Simulation summary

## MnRuBr6 (R-3)
r2SCAN+U+rVV10 results
remark: the magnetic order is undecided
maximum local magnetic moment: 4.48 μB
μ_0M_s: 0.17 T
energetic preference for ferromagnetism over the lowest-lying alternative ordering: 5 meV per magnetic atom